{"formula": "Ni6RhZn", "sg": "Fmmm", "xc": "r2SCAN", "resistivity times mean free path along worst axis [×10⁻¹⁶ Ω m²]": 11.3, "spin polarisation of current [%]": 53}
{"formula": "monoclinic Co4Hf2ScSi4", "sg": "C2/m, No. 12", "case": "zirconium at the hafnium position, sublattice concentration 1/6", "xc": "r2SCAN+SOC", "density of states within about 0.4 eV of the Fermi level [states/eV per atom]": 0.601}
{"formula": "wurtzite gallium mononitride", "sg": "P63mc, No. 186", "case": "defect pair of lithium at the gallium position and zinc at the gallium position", "xc": "HSE06", "net spin moment (charge -1) [μB]": 2, "net spin moment (charge -2) [μB]": 1, "net spin moment (charge -3) [μB]": 0}
{"formula": "orthorhombic AlMg2NO2", "sg": "Cmc21, No. 36", "xc": "HSE06", "volume [Å³/atom]": 11.4}
{"formula": "cubic Sc2O3", "sg": "Ia-3", "case": "Al on Sc's site next to Al on Sc's site", "xc": "PBE0", "transition level above valence band (+1/0) [eV]": 1.22, "transition level above valence band (0/-1) [eV]": 5.96}
{"formula": "hexagonal TiCuLa3S7", "sg": "P63, No. 173", "xc": "PBEsol", "electron effective mass [m_e]": 2.66}
{"formula": "monoclinic OsK2CsBr8", "sg": "P2/m, No. 10", "xc": "r2SCAN+rVV10", "states at the Fermi level [per eV per atom]": 0.13}
{"formula": "rhombohedral Ag2Pt7La3", "sg": "R-3m, No. 166", "xc": "r2SCAN", "interband ε2 (3 eV)": 14, "interband ε2 (5 eV)": 8.3}
{"formula": "cubic RhSbSe", "sg": "P213, No. 198", "case": "arsenic at the selenium position", "xc": "HSE06", "transition level above valence band (0/-1) [eV]": 0.00, "transition level below conduction band (0/-1) [eV]": 1.19}
{"formula": "monoclinic CuPtHf2", "sg": "P21/m, No. 11", "xc": "r2SCAN", "absorption of a small sphere in water (400 to 700 nm) [μm²/μm³]": 18, "absorption of a small sphere in water (700 to 1350 nm) [μm²/μm³]": 4.9}
{"formula": "monoclinic Zr3PbSrO8", "sg": "Cm, No. 8", "xc": "mTASK", "calculated smallest direct gap [eV]": 5.043}
{"formula": "monoclinic Sc3Y2Sb2", "sg": "C2/m, No. 12", "xc": "r2SCAN+rVV10", "magnetic moment [μB/atom]": 0.00}
{"formula": "GaAlN2", "sg": "P-4m2", "case": "at 2.5 GPa", "xc": "PBEsol", "volume [Å³/atom]": 10.8}
{"formula": "cubic NbGaBa2O6", "sg": "Fm-3m, No. 225", "xc": "HSE06", "calculated band gap [eV]": 4.93}
{"formula": "NaVCl4", "sg": "C2/c", "xc": "r2SCAN+U+rVV10", "hole mass (at 9° from c) [m_e]": 1.7, "hole mass (along b) [m_e]": 3.5, "hole mass (at 9° from the normal to the bc plane) [m_e]": 8.0}
{"formula": "tetragonal CuAg2SiSe4", "sg": "I-4, No. 82", "xc": "r2SCAN", "resistivity times mean free path along worst axis [×10⁻¹⁶ Ω m²]": 30.9}